Calculated properties

Compound	Symmetry	System	Method	Remark	Result
Sr2NF	Fd-3m	interstitial nitrogen (N(i)), in the growth environment that most promotes this defect	r2SCAN with HSE06 band edges	-	formation energy with Fermi level at valence band top (charge 0) 1.59 eV; formation energy with Fermi level at valence band top (charge -1) 3.27 eV
ordered Sn0.25Ge0.75O2	Immm	cerium-on-tin substitution (Ce(Sn)), in the growth environment that most promotes this defect	r2SCAN with HSE06 band edges	-	formation energy with Fermi level at valence band top (charge 0) 2.67 eV
Rb2NaAl6F21	C2	oxygen-on-fluorine substitution (O(F)), 4c site (0.03, 0.65, 0.29), most favorable growth conditions for this defect	r2SCAN with HSE06 band edges	By its imaginary polar vibration the perfect crystal would distort at 0 K, and these numbers are for the undistorted form	formation energy with Fermi level at valence band top (charge 0) 1.75 eV; formation energy with Fermi level at valence band top (charge -1) 6.08 eV
Al4B6O15	R3	vacant oxygen site (Vac(O)), 9b site (0.07, 0.68, 0.26), under growth conditions most favorable to the defect	r2SCAN with HSE06 band edges	further charges may be stable	formation energy with Fermi level at valence band top (charge +2) -4.18 eV; formation energy with Fermi level at valence band top (charge +1) -0.85 eV; formation energy with Fermi level at valence band top (charge 0) 2.56 eV; formation energy with Fermi level at valence band top (charge -1) 9.57 eV; formation energy with Fermi level at valence band top (charge -2) 16.52 eV
Mg2VN3	Cmc2_1	oxygen-on-nitrogen substitution (O(N)), 8b site (0.15, 0.18, 0.58), under growth conditions most favorable to the defect	r2SCAN with HSE06 band edges	further charges may be stable	formation energy with Fermi level at valence band top (charge +1) -1.31 eV; formation energy with Fermi level at valence band top (charge 0) 0.98 eV
AgZn2AlS4	I-42m	nickel-on-zinc substitution (Ni(Zn)), in the growth environment that most promotes this defect	r2SCAN with HSE06 band edges	-	formation energy with Fermi level at valence band top (charge +2) 0.58 eV; formation energy with Fermi level at valence band top (charge +1) -0.09 eV; formation energy with Fermi level at valence band top (charge 0) 0.36 eV; formation energy with Fermi level at valence band top (charge -1) 2.56 eV; formation energy with Fermi level at valence band top (charge -2) 6.27 eV
AgZn2GaO4	I-42m	gallium on the zinc site (Ga(Zn)), Δμ from equilibrium with the host's decomposition products	r2SCAN with HSE06 band edges	further charges may be stable	formation energy with Fermi level at valence band top (charge 0) 1.03 eV
half-Heusler ScNiSb	F-43m	vacant scandium site (Vac(Sc)), in the growth environment that most promotes this defect	r2SCAN with HSE06 band edges	further charges may be stable	formation energy with Fermi level at valence band top (charge -1) 1.76 eV; formation energy with Fermi level at valence band top (charge -2) 1.79 eV; formation energy with Fermi level at valence band top (charge -3) 1.94 eV
BaAg2GeSe4	I222	fluorine-on-selenium substitution (F(Se)), in the growth environment that most promotes this defect	r2SCAN+rVV10 with HSE06 band edges	-	formation energy with Fermi level at valence band top (charge +1) 1.57 eV; formation energy with Fermi level at valence band top (charge -1) 2.03 eV
Ca2Pt3O8	R-3m	chlorine-on-oxygen substitution (Cl(O)), 6c position, (x, y, z) = (0, 0, 0.1), μ_i fixed by equilibrium with the crystal's decomposition products	r2SCAN with HSE06 band edges	further charges may be stable	formation energy with Fermi level at valence band top (charge +1) 1.20 eV; formation energy with Fermi level at valence band top (charge 0) 2.28 eV; formation energy with Fermi level at valence band top (charge -1) 4.05 eV
ordered Ge0.3125Si0.6875	P1	vacant germanium site (Vac(Ge)), 1a position (0.49, 0.43, 0.69), optimal growth conditions for forming this defect	r2SCAN with HSE06 band edges	-	formation energy with Fermi level at valence band top (charge +1) 3.00 eV; formation energy with Fermi level at valence band top (charge 0) 3.17 eV; formation energy with Fermi level at valence band top (charge -1) 3.98 eV
tetragonal TbPO4	-	hafnium-on-terbium substitution (Hf(Tb)), in the growth environment that most promotes this defect	r2SCAN with HSE06 band edges	-	formation energy with Fermi level at valence band top (charge +1) -3.53 eV; formation energy with Fermi level at valence band top (charge 0) 2.38 eV; formation energy with Fermi level at valence band top (charge -1) 9.78 eV
rhombohedral AlF3	-	germanium-on-aluminum substitution (Ge(Al)), in the growth environment that most promotes this defect	r2SCAN with HSE06 band edges	further charges may be stable	formation energy with Fermi level at valence band top (charge +1) -4.58 eV; formation energy with Fermi level at valence band top (charge -1) 8.50 eV
ordered Mg0.5Hg0.5O	R-3m	vacant magnesium site (Vac(Mg)), Δμ from equilibrium with the host's decomposition products	r2SCAN with HSE06 band edges	further charges may be stable	formation energy with Fermi level at valence band top (charge -1) 6.11 eV; formation energy with Fermi level at valence band top (charge -2) 7.74 eV
Mg2Pt3O8	C2/m	scandium-on-magnesium substitution (Sc(Mg)), Δμ from equilibrium with the host's decomposition products	r2SCAN with HSE06 band edges	-	formation energy with Fermi level at valence band top (charge +1) 0.08 eV; formation energy with Fermi level at valence band top (charge 0) 2.08 eV; formation energy with Fermi level at valence band top (charge -1) 4.30 eV
TiO2(B)	C2/m	Ti vacancy, site 4i at 0.19 0 0.78, in the growth that favours it most	r2SCAN with HSE06 band edges	-	formation energy with Fermi level at valence band top (charge +2) 3.43 eV; formation energy with Fermi level at valence band top (charge +1) 3.96 eV; formation energy with Fermi level at valence band top (charge 0) 5.38 eV; formation energy with Fermi level at valence band top (charge -1) 7.41 eV; formation energy with Fermi level at valence band top (charge -2) 9.51 eV; formation energy with Fermi level at valence band top (charge -3) 11.86 eV